Simulation summary

GeV2O5 (#70) | r2SCAN+U | unit cell volume (64 atoms): 765.4 Å³
Sn5S2Se8 (#164) | PBE+D3(BJ) (remark: doubtful) | unit cell volume (15 atoms): 372.5 Å³
K3ScU2O9 (P-3m1) | r2SCAN | unit cell volume: 221.8 Å³ | number of formula units Z: 1 | volume per atom: 14.79 Å³
PtCuZn intermetallic (#107) | r2SCAN | unit cell volume (6 atoms): 79.56 Å³
lead metasilicate (#8) | SevenNet-l3i5 (machine-learned potential) | unit cell volume (20 atoms): 305.3 Å³ | volume per atom: 15.27 Å³
SnTiSe4 (I-4) | SevenNet-0+D3(BJ) (machine-learned potential) (remark: doubtful: it relaxed to a cell whose proportions differ from the given one's by over 8%) | unit cell volume (Z = 2): 319.5 Å³
Sr2BeAl intermetallic (#160) | LDA | unit cell volume (hexagonal axes): 372.2 Å³ | number of formula units Z: 3 | volume per atom: 31.02 Å³
CsCuCl2Br (#63) | PBEsol | unit cell volume (Z = 4): 539.1 Å³
cesium gold hydride (Cs2AuH5) (#107) | PET-OMat-S (machine-learned potential) | unit cell volume: 381.6 Å³ | number of atoms in the cell: 16
GaB3N2As2 (#156) | PBEsol | unit cell volume (Z = 1): 89.38 Å³
SrTl3 intermetallic (#221) | PET-MAD-S 1.6 (machine-learned potential) | unit cell volume: 121.3 Å³ | number of atoms in the cell: 4
Ga3AlP2As2 (Pmm2) | PBEsol | unit cell volume: 171.3 Å³ | number of atoms in the cell: 8 | volume per atom: 21.41 Å³
ruthenium tungsten oxide (Ru2W3O12) (#35) | r2SCAN | unit cell volume (34 atoms): 391.0 Å³ | volume per atom: 11.50 Å³
β-LiAl (Fd-3m) | MACE-MPA-0 (machine-learned potential) | unit cell volume (16 atoms): 255.1 Å³
Cs4FeS2I2 (#12) | r2SCAN+rVV10 | unit cell volume (Z = 4): 1519 Å³ | volume per atom: 42.20 Å³
Hf3ZrPt4Pd8 intermetallic (#139) | r2SCAN | unit cell volume (32 atoms): 509.0 Å³ | volume per atom: 15.91 Å³
AgZn5 intermetallic (#189) | r2SCAN | unit cell volume (Z = 1): 87.02 Å³
HfZnBi intermetallic (#139) | PBEsol | unit cell volume: 260.5 Å³ | number of formula units Z: 4
zinc-blende gallium nitride (#216) | PBE | unit cell volume (8 atoms): 94.15 Å³ | volume per atom: 11.77 Å³
Ni3PdSiGe3 (#6) | PBEsol | unit cell volume (16 atoms): 215.9 Å³ | volume per atom: 13.49 Å³
palladium silver antimonide (Pd2AgSb) (#123) | MS0 | unit cell volume (Z = 1): 66.99 Å³ | volume per atom: 16.75 Å³
Au3Sn intermetallic (#194) | optPBE-vdW | unit cell volume: 161.6 Å³ | number of formula units Z: 2 | volume per atom: 20.20 Å³
gallium aluminum phosphide (Ga2AlP3) (#8) | PBEsol | unit cell volume: 485.5 Å³ | number of atoms in the cell: 24
LiCu3 (Pm-3m) | PET-OMAD-S (machine-learned potential) | unit cell volume: 45.64 Å³ | number of formula units Z: 1
half-Heusler ScPtSb (F-43m) | WC | unit cell volume: 252.2 Å³ | number of formula units Z: 4 | volume per atom: 21.02 Å³
magnesium cadmium bromide (Mg2CdBr6) (#12) | HSE06+D3 | unit cell volume: 511.0 Å³ | number of atoms in the cell: 18 | volume per atom: 28.39 Å³
TaIrCoCu intermetallic (#216) | PBEsol | unit cell volume (16 atoms): 214.3 Å³
hafnium germanide (Hf5Ge3) (#140) | r2SCAN | unit cell volume: 603.2 Å³ | number of formula units Z: 4
LaNiAg intermetallic (#62) | r2SCAN | unit cell volume (12 atoms): 248.2 Å³
NbSiO4 (#141) | PBE | unit cell volume: 262.1 Å³ | number of formula units Z: 4
Nb2AuN (Cmcm) | r2SCAN | unit cell volume (Z = 4): 229.0 Å³
Sr5Ca3Si4 (Pm) | r2SCAN+rVV10 | unit cell volume: 368.0 Å³ | number of atoms in the cell: 12